First-principles data

We ran r2SCAN+rVV10 and r2SCAN on Ag₂ZnSiTe₄ in I4̄ and found that its Frohlich constant for electrons is 0.157, its polaronic binding energy of a conduction electron is 3.6 meV, its effective mass of the electron polaron is 0.12 m_e, its hole–LO-phonon Fröhlich coupling α_h is 0.264, its E_bind of the hole polaron is 6.0 meV and its effective longitudinal optical phonon frequency is 23 meV.
When Lu₃Y₅O₁₂ in P1 is calculated with r2SCAN, the Frohlich constant for electrons is 1.84, the polaronic binding energy of a conduction electron is 135 meV, the effective mass of the electron polaron is 0.73 m_e, the hole–LO-phonon Fröhlich coupling α_h is 5.82 and the effective longitudinal optical phonon frequency is 72 meV.
When CaAl₂Te₄ in P4/nbm is calculated with r2SCAN+rVV10 and r2SCAN, the Frohlich constant for electrons is 0.751, the polaronic binding energy of a conduction electron is 19 meV, the effective mass of the electron polaron is 0.31 m_e, the hole–LO-phonon Fröhlich coupling α_h is 1.03, the E_bind of the hole polaron is 27 meV and the hole polaron effective mass is 0.62 m_e.
We ran r2SCAN+rVV10 and r2SCAN on V₂O₅ in P2₁/c and found that its Frohlich constant for electrons is 2.18, its polaronic binding energy of a conduction electron is 188 meV, its effective mass of the electron polaron is 2.5 m_e and its effective longitudinal optical phonon frequency is 85 meV.
We ran r2SCAN on CaC2-type BaC₂ and found that its Frohlich constant for electrons is 2.96, its polaronic binding energy of a conduction electron is 117 meV, its effective mass of the electron polaron is 1.0 m_e, its hole–LO-phonon Fröhlich coupling α_h is 7.58 and its effective longitudinal optical phonon frequency is 38 meV.
We ran r2SCAN on BiGa₂Al(BO₃)₄ in C2 and found that its Frohlich constant for electrons is 3.22, its polaronic binding energy of a conduction electron is 213 meV, its effective mass of the electron polaron is 2.1 m_e, its hole–LO-phonon Fröhlich coupling α_h is 4.31, its E_bind of the hole polaron is 290 meV and its hole polaron effective mass is 5.3 m_e.
When Na₂Te₄O₉ in P1̄ is calculated with r2SCAN, the Frohlich constant for electrons is 3.75, the polaronic binding energy of a conduction electron is 189 meV, the effective mass of the electron polaron is 2.9 m_e, the hole–LO-phonon Fröhlich coupling α_h is 6.38 and the effective longitudinal optical phonon frequency is 48 meV.
When K₂SiP₂ in Ibam is calculated with r2SCAN+rVV10 and r2SCAN, the Frohlich constant for electrons is 1.66, the polaronic binding energy of a conduction electron is 50 meV, the effective mass of the electron polaron is 1.0 m_e, the hole–LO-phonon Fröhlich coupling α_h is 2.19, the E_bind of the hole polaron is 64 meV and the hole polaron effective mass is 1.7 m_e.